Calculated properties

Compound & Theory & Remark & Result \\
\hline
interface between crystalline W$_3$Zr and a-HfO$_2$, with 2 O/nm² at the interface & r2SCAN meta-GGA & a learned potential made the glass & work function of the metal surface exposed by separating the interface 4.410 eV; work of separation with slabs frozen at the interface geometry 3.479 J/m^2 \\
interface between crystalline AlNb and a-HfO$_2$ & r2SCAN meta-GGA & a learned potential made the glass & work function of the metal surface exposed by separating the interface 4.172 eV; work of separation with slabs frozen at the interface geometry 2.578 J/m^2 \\
interface between BaTi and a-HfO$_2$ & r2SCAN meta-GGA & a learned potential made the glass & work function of the metal surface exposed by separating the interface 2.48 eV; work of separation with slabs frozen at the interface geometry 2.65 J/m^2 \\
interface between crystalline MgTa and a-HfSiO$_4$, with 2 O/nm² at the interface & r2SCAN meta-GGA & a learned potential made the glass & work function of the metal surface exposed by separating the interface 3.641 eV; work of separation with slabs frozen at the interface geometry 2.332 J/m^2 \\
interface between Al$_3$Co and a-HfO$_2$ & r2SCAN meta-GGA & a learned potential made the glass & work function of the metal surface exposed by separating the interface 4.094 eV; work of separation with slabs frozen at the interface geometry 1.867 J/m^2 \\
interface between crystalline WZrN$_2$ and a-ZrO$_2$, with 4.5 O/nm² at the interface & r2SCAN meta-GGA & a learned potential made the glass & work function of the metal surface exposed by separating the interface 5.210 eV \\
interface between crystalline TiW and a-HfO$_2$ & r2SCAN meta-GGA & a learned potential made the glass & work function of the metal surface exposed by separating the interface 4.524 eV; work of separation with slabs frozen at the interface geometry 4.008 J/m^2 \\
Cr3Ir on amorphous Al2O3 & r2SCAN meta-GGA & a learned potential made the glass & work function of the metal surface exposed by separating the interface 4.293 eV; work of separation with slabs frozen at the interface geometry 2.378 J/m^2 \\